{"compound": "NiAs-type AlP", "system": "under 8 GPa pressure", "method": "LDA", "volume per atom [A^3/atom]": 14.7}
{"compound": "La8Y2In", "space_group": "C2/m", "method": "r²SCAN", "volume per atom [A^3/atom]": 35.3}
{"compound": "Tl2Sc2PaSe6", "space_group": "C2/m", "method": "r2SCAN+rVV10", "volume per atom [A^3/atom]": 29.0}
{"compound": "Sc3Sb2Te", "space_group": "P-3m1", "method": "GGA-PBEsol", "volume per atom [A^3/atom]": 24.5}